When Bi2LaNaO2Ti2 [P4/nmm] is calculated with r2SCAN+rVV10, the density ρ is 7.21 g cm⁻³, the cohesive energy of the solid is 5.08 eV/atom and the total DOS at the Fermi energy is 0.07 per eV per atom.

We ran DFT (r2SCAN) on GeLaSc [P4/nmm] (remark: metallic, and in good metals electrons carry most of the heat) and found that its ratio of bulk modulus to shear modulus is 1.66, its longitudinal acoustic velocity is 4.57 km/s, its transverse elastic wave velocity v_t is 2.64 km/s, its average sound velocity is 2.93 km/s, its Θ_D is 295 K and its κ_min is 0.63 W m-1 K-1.

When OScTi [P4/nmm] is calculated with r2SCAN, with independent particles, the k_film(365 nm) is 1.78 and the 365 nm refractive index (RI) of the film is 2.45.

When wurtzite CdSe [P6_3mc] is calculated with r2SCAN+rVV10, the mass-specific isochoric heat capacity at 298 K is 0.251 J g⁻¹ K⁻¹.

When the (11-21) surface of hexagonal CsMgCl3 [P63/mmc] is calculated with DFT (r2SCAN), the surface energy σ is 0.24 J m⁻².

When AsGaO6Ti [Pna2_1] is calculated with r2SCAN+rVV10, the E_form is -2.25 eV/atom.

When B1 magnesium oxide (100) on top of chalcopyrite-type zinc tin antimonide (100) is calculated with r2SCAN+rVV10, the ideal work of separation is 0.187 J m⁻², the smallest cross-interface atomic separation is 3.17 angstrom and the interface dipole is -0.123 eV.

When a nitrogen substitutional on oxygen in ErKO2 [R-3m] (growth conditions giving the lowest defect formation energy) is calculated with r2SCAN with HSE06 band edges, the formation energy in the +2 charge state with the Fermi level at the valence band maximum is 0.06 eV, the formation energy in the +1 charge state with the Fermi level at the valence band maximum is 0.74 eV, the formation energy in the 0 charge state with the Fermi level at the valence band maximum is 2.10 eV and the formation energy in the -1 charge state with the Fermi level at the valence band maximum is 4.57 eV.

When a sheet of Mn2CoO6 [P-31m] (1 layer) is calculated with r2SCAN+D3(BJ), the cleavage energy is 0.29 J m⁻².

We ran DFT (r2SCAN) on H2NZr2 [P-3m1] and found that its intensity reflection coefficient at 450 nm is 52 %, its intensity reflection coefficient at 550 nm is 57 %, its intensity reflection coefficient at 633 nm is 67 % and its intensity reflection coefficient at 650 nm is 69 %.

When a trimolybdenum silicide contact on H-terminated diamond(110) is calculated with DFT (r2SCAN), the interfacial energy is 1.19 J m⁻².

We ran DFT (r2SCAN) on Hf2N2Te [P42/nmc] and found that its density ρ is 8.88 g cm⁻³, its decomposition energy ΔE_d (compound minus competing phases) is -44 meV per atom and its cohesive energy of the solid is 6.57 eV/atom.

We ran DFT (r2SCAN) on C4CaY [Cmmm] (+2% [001] uniaxial strain) and found that its volume per atom is 14.8 Å3/atom.

We ran DFT (r2SCAN) on IrPtSn2 [P-3m1] and found that its bulk resistivity times mean free path along the axis where the product is largest is 15.3 ×10⁻¹⁶ Ω m².

When ordered Hf0.75Ti0.25Al2 [R3m] is calculated with DFT (r2SCAN), the bulk modulus B_0 is 126 GPa.

When the (001) surface of CsBa2Bi2O7 [I4/mmm] is calculated with DFT (r2SCAN), the surface energy σ is 0.35 J m⁻².

When Ba2Pd6SnSi [C2/m] is calculated with DFT (r2SCAN), the Drude plasma energy ħΩ_p is 3.21 eV, the v_F,rms is 4.58 ×10⁵ m/s, the product of resistivity and mean free path is 23.7 ×10⁻¹⁶ Ω m², the ω_p,min is 3.16 eV, the maximum Drude plasma frequency is 3.28 eV and the product of bulk resistivity and mean free path (ρ_0λ) along the optimal axis is 21.1 ×10⁻¹⁶ Ω m².

When GeMgN2 [R-3m] (+1% [1-100] uniaxial strain) is calculated with PET-OMat-S+D3(BJ) (machine-learned potential), the total energy per atom referenced to zero strain is 1.119 meV per atom and the tension-positive uniaxial stress is 3.769 GPa.

We ran DFT (r2SCAN) on GaZn16Zr2 [R3m] and found that its CIELAB lightness L* is 79, its redness (a*) is 2, its CIELAB b* is -2 and its C* (CIELAB color) is 2.

When Fe5PdPt4 [P4/mmm] is calculated with PET-OMat-S (machine-learned potential), the bulk modulus B_0 is 167 GPa.

When Pm-3m MgPd(110) on Pm-3m VIr3(110) is calculated with r2SCAN+rVV10, the ideal work of separation is 3.53 J m⁻², the smallest cross-interface atomic separation is 2.58 angstrom and the Φ(MgPd) − Φ(VIr3) is -0.45 eV.

When Hf3P2S3 [C2/m] is calculated with r2SCAN+rVV10 (remark: the magnetic order is undecided), the net magnetic moment μ is 0.09 μ_B/atom.

We ran r2SCAN with HSE06's shift on SiO2-Na2O-ZrO2 glass (molar ratio 86.3:5.3:8.4) (remark: a learned potential made the glass) and found that its theoretical Tauc gap is 5.510 eV and its refractive index n at λ = 633 nm is 1.525.

We ran r2SCAN+rVV10 on EuYb2SbBr3 [P4/mmm] and found that its EFG tensor eigenvalue V_zz for Eu is -16.8 ×10²¹ V/m², its EFG asymmetry (Eu) is 0.00, its magnitude of C_Q(Eu) is 366 MHz, its highest-frequency Eu NQR line is 110 MHz, its EFG tensor eigenvalue V_zz for Sb is -4.09 ×10²¹ V/m² and its EFG asymmetry (Sb) is 0.00.